DFT results

Crystal & Symmetry & Method & Remark & Result \\
\hline
Rh2MnAl & Fm-3m & r²SCAN & metallic, and in good metals electrons carry most of the heat & PBEsol Wiedemann-Franz electronic thermal conductivity κel at room temperature 35 W/(m K); Pugh ratio (K/G) 2.11; speed of sound (longitudinal) 6.06 km/s; transverse acoustic velocity 3.27 km/s; average acoustic velocity 3.65 km/s; Debye temperature TD 455 K; κph,min 1.2 W/(m K) \\
lithium rubidium sulfate & P21/c & r²SCAN & - & closest S–O contact distance 1.47 Å; closest Li–O contact distance 1.91 Å; closest Rb–O contact distance 2.88 Å \\
V5Sn & Cmmm & r²SCAN & - & heat of formation -0.06 eV atom⁻¹ \\
zinc tungstate & P2/c & r²SCAN & - & energy of the self-trapped electron level below the conduction band edge 0.68 eV; stabilization energy due to electron self-trapping 0.10 eV \\